FrAu$_3$S$_2$ in P-3m1
functional: PET-MAD-S 1.6 (machine-learned potential)
energy of formation: -0.56 eV/atom